Compound; Symmetry; System; Functional; Remark; Thermoelectric power (TEP) at 900 K with doping of 1e+18 per cubic centimetre [μV K⁻¹]; Thermoelectric power (TEP) at 900 K with doping of 1e+19 per cubic centimetre [μV K⁻¹]; Thermoelectric power (TEP) at 900 K with doping of 1e+20 per cubic centimetre [μV K⁻¹]; Thermoelectric power (TEP) at 900 K with doping of 1e+21 per cubic centimetre [μV K⁻¹]
triclinic O1 Se3 Te1; P1, no. 1; p-type transport; r²SCAN + spin-orbit coupling; The undoped crystal's own electrons and holes change the coefficient by 10 μV/K or more up to 10¹⁸ per cm³ at 900 K, and the second set's often at heavier doping and lower temperature too. Those values hang on the gap, and on giving electrons and holes the same relaxation time. r2SCAN usually makes a gap too narrow. HSE06 gives these bands a gap of 1.70 eV; 659; 474; 280; 109